First-principles data

Task: estimate the GFN1-xTB (tight binding) result for WS3 (tungsten trisulfide) (space group No. 221).
Answer: cell volume (4 atoms) 101.8 Å³ and volume per atom 25.44 Å³

Task: estimate the SevenNet-l3i5+D3(BJ) (machine-learned potential) result for LiScSe2 (space group Imma).
Answer: cell volume 314.4 Å³ and number of atoms in the cell 16

Q: What does PBEsol give for MgAlGaO4 (space group No. 8)?
A: The cell volume (28 atoms) is 276.1 Å³.

Task: estimate the r2SCAN result for Pb16Ti15TaO48 (space group No. 107).
Answer: cell volume (160 atoms) 2094 Å³